PBEsol+DMFT gives Ti2PtAl3 (P63/mmc) an electronic heat capacity coefficient of 22.368 mJ/(mol K²).
PBEsol+DMFT gives Nb2AlSiGe (Imm2) an electronic heat capacity coefficient of 5.915 mJ/(mol K²).
PBEsol+DMFT predicts that Ti2MoS4Se2 (P3m1) has an electronic heat capacity coefficient of 3.150 mJ/(mol K²).
PBEsol+DMFT predicts that Ti3Al (P63/mmc) has an electronic heat capacity coefficient of 7.808 mJ/(mol K²).
Experiment gives Sr2RuO4 (I4/mmm) a Sommerfeld coefficient of 38.01 mJ/(mol K²) (K2NiF4 type). PBEsol+DMFT predicts that layered perovskite distrontium ruthenate (Sr2RuO4) has an electronic heat capacity coefficient of 18.592 mJ/(mol K²).
PBEsol+DMFT predicts that 1T-titanium ditelluride (TiTe2) (+1% uniaxial strain along [11-20], other dimensions held) has an electronic heat capacity coefficient of 3.771 mJ/(mol K²).
PBEsol+DMFT gives Co2AlSiGe2 (P-4m2) an electronic heat capacity coefficient of 8.640 mJ/(mol K²).
PBEsol+DMFT gives V5Se2S2 (C2/m) an electronic heat capacity coefficient of 21.897 mJ/(mol K²).
PBEsol+DMFT gives anti-rutile dititanium nitride (Ti2N) an electronic heat capacity coefficient of 4.251 mJ/(mol K²).
PBEsol+DMFT predicts that Hf2ZrTiN4 (P4mm) has an electronic heat capacity coefficient of 7.080 mJ/(mol K²).
PBEsol+DMFT predicts that CoPd2Zn (P4mm) (-0.75% biaxial strain in the (001) plane) has an electronic heat capacity coefficient of 84.80 mJ/(mol K²).
PBEsol+DMFT gives La2Ir3RhGe4 (P-4m2) (at 10 GPa) an electronic heat capacity coefficient of 15.22 mJ/(mol K²).
PBEsol+DMFT predicts that Ni3Zn (I4/mmm) has an electronic heat capacity coefficient of 29.784 mJ/(mol K²).
PBEsol+DMFT gives the (10-11) surface of Co5Ge3 (P63/mcm) (3.7 Å film) an electronic heat capacity coefficient of 124.72 mJ/(mol K²).
PBEsol+DMFT predicts that infinite-layer CaCuO2 has an electronic heat capacity coefficient of 3.808 mJ/(mol K²).
PBEsol+DMFT gives NiAg2In (I4/mmm) an electronic heat capacity coefficient of 5.904 mJ/(mol K²).
PBEsol+DMFT predicts that NiPd3 (Cmmm) (on the lattice of PtPd3) has an electronic heat capacity coefficient of 15.352 mJ/(mol K²).
PBEsol+DMFT predicts that L12 TiIr3 (Pm-3m) (+2% biaxial strain in the (111) plane) has an electronic heat capacity coefficient of 7.148 mJ/(mol K²).
PBEsol+DMFT gives ordered LaCoZn0.5Cd0.5 (P-3m1) (on the lattice of La2Pd2ZnCd) an electronic heat capacity coefficient of 15.876 mJ/(mol K²).
PBEsol+DMFT predicts that ScRhAu2 (P4/mmm) has an electronic heat capacity coefficient of 1.848 mJ/(mol K²).
PBEsol+DMFT gives Mg4CuS5 (Immm) an electronic heat capacity coefficient of 6.82 mJ/(mol K²).
PBEsol+DMFT gives ordered Hf0.5ZrTi0.5N (Amm2) an electronic heat capacity coefficient of 3.915 mJ/(mol K²).
PBEsol+DMFT gives MnFe2Pt (I4/mmm) (on the lattice of MnFe2Ni) an electronic heat capacity coefficient of 30.900 mJ/(mol K²).
PBEsol+DMFT gives ScTiCo4 (F-43m) an electronic heat capacity coefficient of 21.318 mJ/(mol K²).